At the DFT (PBEsol) level, the Rh-Ni-Cu compound Rh2NiCu4 (I4/mmm) shows a total magnetic moment of 0.49 μB per formula unit.
At the DFT (r2SCAN) level, Mg3ScAlN4 (magnesium scandium aluminum nitride) (P63mc) shows a total magnetic moment of 0.00 μB per formula unit.
According to DFT (r2SCAN), SnMnInTlI6 (R3) (remark: another spin order may be lower) has a total magnetic moment of 5.0 μB per formula unit.
At the LAK level, Co2AlSi (P4/mmm) shows a total magnetic moment of 1.28 μB per formula unit.
At the WC level, the Cr-Ir-Ni compound CrIr2Ni9 (P4/mmm) (remark: another spin order may be lower) shows a total magnetic moment of 2.43 μB per formula unit.
According to r2SCAN+rVV10, Mn5B6 (manganese boride) (Cmmm) has a total magnetic moment of 11.2 μB per formula unit.
At the DFT (PBEsol) level, RbAu (Cmcm) shows a total magnetic moment of 0.00 μB per formula unit.
According to r2SCAN+D3, CdSr2Br2Cl4 (C2) has a total magnetic moment of 0.00 μB per formula unit.
According to DFT (r2SCAN), Mo3CrSi8 (molybdenum chromium silicide) (P4/mmm) has a total magnetic moment of 0.00 μB per formula unit.
At the AM05 level, Mn2NbVO8 (manganese niobium vanadium oxide) (P2/m) (remark: another spin order may be lower) shows a total magnetic moment of 6.56 μB per formula unit.
At the DFT (r2SCAN) level, the Gd-Sc-Ir compound GdScIr4 (F-43m) shows a total magnetic moment of 7.05 μB per formula unit.
According to DFT (r2SCAN), the Nb-Rh-Al compound Nb8Rh23Al (P4/mmm) has a total magnetic moment of 0.00 μB per formula unit.
According to DFT (PBE), ScCr2Si2 (P2/c) has a total magnetic moment of 0.00 μB per formula unit.
At the r2SCAN+D4 level, CuC4N3 (Pmn21) shows a total magnetic moment of 0.00 μB per formula unit.
According to DFT (PBE), Mo2H3 (P-3m1) has a total magnetic moment of 0.00 μB per formula unit.
According to r2SCAN+U, Mn2CrF6 (manganese chromium fluoride) (C2/m) has a total magnetic moment of 6.00 μB per formula unit.
According to DFT (r2SCAN), HfZr3N (Pmn21) has a total magnetic moment of 0.00 μB per formula unit.
According to rVV10, uranium diarsenide (P4/nmm) (remark: in its own antiferromagnetic order) has a total magnetic moment of 0.00 μB per formula unit.
According to DFT (r2SCAN), BiPt3IrHfSc3Sb3 (R3m) has a total magnetic moment of 0.00 μB per formula unit.
At the r2SCAN+rVV10 level, As2CoAlO6 (Pmm2) (remark: another spin order may be lower) shows a total magnetic moment of 4.0 μB per formula unit.
At the DFT (r2SCAN) level, ScHf4NbSi4 (scandium hafnium niobium silicide) (P4/m) shows a total magnetic moment of 0.73 μB per formula unit.
At the r2SCAN+rVV10 level, silver tantalate (R-3c) shows a total magnetic moment of 0.00 μB per formula unit.
At the r2SCAN+U level, VO (P42/mmc) shows a total magnetic moment of 0.00 μB per formula unit.
According to WC, the Fe-Mn-Ni compound Fe4MnNi2 (R-3m) (remark: another spin order may be lower) has a total magnetic moment of 13.16 μB per formula unit.
According to r2SCAN+rVV10, NaZn3GaS5 (sodium zinc gallium sulfide) (P213) has a total magnetic moment of 0.00 μB per formula unit.
According to r2SCAN+U, nickel selenate (C2/c) has a total magnetic moment of 0.00 μB per formula unit.
At the DFT (r2SCAN) level, TiB2 (I41/amd) shows a total magnetic moment of 0.00 μB per formula unit.
According to DFT (r2SCAN), sodium hydride (Pm-3m) has a total magnetic moment of 0.00 μB per formula unit.
According to DFT (r2SCAN), the Fe-Pt-Ni compound Fe2PtNi (Pmmm) has a total magnetic moment of 6.97 μB per formula unit.
At the DFT (PBEsol) level, NiGeF4 (C2/c) (remark: another spin order may be lower) shows a total magnetic moment of 2.00 μB per formula unit.
At the r2SCAN+rVV10 level, LuO(OH) (P21/m) shows a total magnetic moment of 0.00 μB per formula unit.
According to r2SCAN+rVV10, NpK3Sb2Se6 (C2/m) has a total magnetic moment of 0.00 μB per formula unit.